Simulation summary

SrMg<sub>2</sub>Se<sub>3</sub> in Immm, orthorhombic by SG4 → cell volume V 281.2 Å³, number of atoms in the cell 12
SrN<sub>6</sub> in Fddd, orthorhombic by DFT (r2SCAN) → cell volume V (56 atoms) 834.7 Å³, volume per atom 14.90 Å³